Simulation summary

## ZnGa2GeN4 (space group I-4, #82)
a fit to the RPA's screening (on r²SCAN's bands) results
screening parameter μ: 1.43 Å⁻¹